{"formula": "Fe6PtPd", "sg": "P4/mmm, tetragonal", "xc": "PBEsol", "cell volume V (Z = 1) [Å³]": 98.95}